DFT results

PET-MAD-S 1.6 (machine-learned potential) run on PtTe [R3̄m, #166], Se_Pt center, sublattice concentration 1/14 (remark: doubtful: it includes the strain energy of another functional's geometry) finished: substitution energy E_sub = 1.0 eV